Simulation summary

| Formula | Space group | Theory | Result |
|---|---|---|---|
| PbTi10Si | C2/m, No. 12 | PET-OMAD-S (machine-learned potential) | cell volume V (24 atoms) 399.5 Å³; volume per atom 16.65 Å³ |
| Zn2CdSnO4 | Pm, No. 6 | DFT (PBEsol) | volume of the conventional unit cell (Z = 1) 110.2 Å³ |